compound & space group & functional & result \\
\hline
Na5Sr2Bi3 & I4/mmm & DFT-PBEsol & unit cell volume 689.6 Å³; number of formula units Z 2 \\
Co₂AgAl₃ & P4/mmm, tetragonal & DFT (LDA) & unit cell volume 74.89 Å³; number of formula units Z 1; volume per atom 12.48 Å³ \\
TaMoCN & P-6m2, hexagonal & DFT-PBEsol & unit cell volume (8 atoms) 84.16 Å³ \\
Zr₂Ni & I4/mcm, tetragonal & MACE-MPA-0 (machine-learned potential) & unit cell volume (Z = 4) 224.4 Å³; volume per atom 18.70 Å³ \\